| compound | symmetry | method | cell volume V (6 atoms) [Å³] | volume per atom [Å³] |
|---|---|---|---|---|
| Mo2STe3 | P3m1 | rev-vdW-DF2 | 139.3 | 23.22 |